Computed values

Formula	Space group	System	Method	Remark	Result
Br6Mn2Pb	C2/m	-	HISS	-	net moment 1.1 μB per atom
LaHg3Al	I4mm	on the lattice of LaZn3Al	MACE-MPA-0 (machine-learned potential)	-	lowest optical phonon at the zone centre (negative if imaginary) 34.98 cm⁻¹
C5H7FO4	P21/c	-	r2SCAN with spin–orbit coupling	-	valence spin splitting 0.00 meV; valence spin splitting coefficient α 0.00 eV Å; conduction spin splitting 0.00 meV; conduction spin splitting coefficient α 0.00 eV Å
HfNa2O7Si2	P-1	oxygen-site vacancy (VO), site 2i at 0.32 0.78 0.04	r2SCAN with HSE06 band edges	-	unpaired electrons (charge +2) 0.00; unpaired electrons (charge 0) 0.00; unpaired electrons (charge -1) 1; unpaired electrons (charge -2) 0.00
CoMgPb	P4/nmm	-	WC	doubtful: it includes the strain energy of another functional's geometry	energy of formation 0.1 eV per atom
W2Ru3IrCo2	Pmm2	-	DFT-r2SCAN	-	density 15.27 g/cm³; mean distance to the nearest neighbour 2.615 Å; lattice constant a 3.766 Å; lattice constant b 3.783 Å; lattice constant c 7.486 Å; mean distance from the W site to its 12 nearest neighbours 2.662 Å
AuTa	Cmcm	on the lattice of TaPt	DFT-PBEsol	-	density of states within about 0.2 eV of the Fermi level 0.849 states/eV per atom; mean Fermi velocity 3.802 10⁵ m/s
Co6Sn6Y	P6/mmm	-	DFT-r2SCAN	-	sizes of spin moments (with spin-orbit coupling, Co) 1.41 μB
C7H12N4O5	P21	-	r2SCAN+rVV10	-	energy above hull 299 meV/atom; cohesive energy 4.48 eV/atom; density 1.67 g/cm³
As13Sb31Se56 glass (at.%)	-	-	r2SCAN+rVV10	a learned potential made the glass; this method failed its lab check; its conductivities tend to be low	Allen-Feldman thermal conductivity (600 K) 0.165 W/(m K)
CdS	P63mc	n-type carriers	r2SCAN with spin–orbit coupling	-	Seebeck coefficient at 300 K (doping 1e+18 per cm³) -262 μV/K; Seebeck coefficient at 300 K (doping 1e+19 per cm³) -100 μV/K
H5NaO8P2	P21/c	-	DFT-r2SCAN	-	energy above hull 0.0 meV/atom; cohesive energy 4.42 eV/atom; density 2.11 g/cm³
AgAuHf	P4/nmm	-	HSEsol	-	density of states within about 0.4 eV of the Fermi level 0.343 states/eV per atom
Au4Ba2SnZn3	P-4m2	-	DFT-r2SCAN	-	reflectance (450 nm) 68 %; reflectance (550 nm) 67 %; reflectance (633 nm) 67 %; reflectance (650 nm) 67 %
Cs3H5Zn	I4/mcm	potassium dopant on a cesium site (KCs), site 8h at 0.18 0.68 0, in equilibrium with the phases into which the crystal would decompose	r2SCAN with HSE06 band edges	-	formation energy with Fermi level in mid gap 0.19 eV
Y2CO	R-3m	-	DFT-r2SCAN	-	plasma frequency 0.38 eV; rms Fermi velocity 2.36 ×10⁵ m/s; resistivity times mean free path 935 ×10⁻¹⁶ Ω m²; lowest plasma frequency 0.33 eV; highest plasma frequency 0.41 eV; resistivity times mean free path along best axis 861 ×10⁻¹⁶ Ω m²
pyrophanite (MnO3Ti)	R-3	-	r2SCAN+U	-	vibrational free energy (50 K) 67 meV/atom; vibrational free energy (100 K) 66 meV/atom; vibrational free energy (200 K) 58 meV/atom; vibrational free energy (298 K) 43 meV/atom; vibrational free energy (600 K) -39 meV/atom; vibrational free energy (1000 K) -203 meV/atom
CGa2Ti6	P4/mmm	-	DFT-r2SCAN	-	mean Bader basin volume (Ti) 12.5 Å³; mean Bader basin volume (Ga) 24.0 Å³; mean Bader basin volume (C) 13.3 Å³
MgSr2Zn	P4/mmm	+1.12% shear strain between [100] and [001]	DFT-PBEsol	without LO-TO splitting	top optical phonon 167 cm⁻¹
BaFeSi4O10	P4/ncc	-	PBE0	-	spin moment of Fe 3.46 μB
CsLaO8S2	P21/c	(10-1) slab, outermost layer half a layer of O, subsurface half a layer of O, half a layer of O, S, half a layer of O, CsLaO, S, O, O, O, O, O, O, S, CsLaO and 2 O	DFT-r2SCAN	-	filled surface states above valence top 0.58 eV; tensile surface stress averaged over directions 0.4 N/m
BaCaO12P4	P21/c	-	DFT-HSE06	-	computed least direct gap 7.60 eV; computed band gap with spin-orbit coupling 7.57 eV
GePbSi6	R3m	-	DFT-r2SCAN	-	energy of formation 0.2 eV per atom
AsAuO2	C2	-	r2SCAN+rVV10	-	vibrational free energy (50 K) 59 meV/atom; vibrational free energy (100 K) 55 meV/atom; vibrational free energy (200 K) 39 meV/atom; vibrational free energy (298 K) 15 meV/atom; vibrational free energy (600 K) -97 meV/atom; vibrational free energy (1000 K) -300 meV/atom